With MACE-MPA-0 (machine-learned potential), we obtain for cubic perovskite PbSnO3 (Pm-3m) a formation enthalpy of -1.50 eV/atom.

With DFT-r2SCAN, we obtain for Sc2(SeO3)3 (P6_3/m) a formation enthalpy of -1.94 eV/atom. As measured, Sc2(SeO3)3 (amorphous) has a formation enthalpy of -660.91 kcal/mol (298 K, solution calorimetry).

Calculations on LaSn5 (Immm) with DFT-r2SCAN yield a L* of 86, a color coordinate a* of 2, a CIE b* of 0.00 and a chroma in the CIE L*a*b* colour space of 2.

Calculations on a neutral molybdenum-site vacancy (site 1 of 2) in Mo2V2S3Te5 (P3m1) (simulation box of 36 atoms) with r2SCAN+rVV10 yield a density of states within about 0.4 eV of the Fermi energy of 0.410 states/eV per atom, a spin polarization P close to the Fermi level of 9.66 %, a total magnetic moment per cell of 6.561 μ_B and a largest single-site spin moment (m_max) of 1.225 μ_B.